Calculated properties

* β-V2N (P-31m): PBEsol+DMFT electronic heat capacity coefficient γ 4.974 mJ/(mol K²)
* AuCa₃Ni₈ (#160): r2SCAN energy above hull 102 meV/atom, cohesive energy 4.03 eV/atom, states at Fermi level 0.71 per eV per atom, unenhanced Sommerfeld coefficient 19.9 mJ/(mol K²), density 7.56 g/cm³, formation energy with spin-orbit coupling -0.121 eV/atom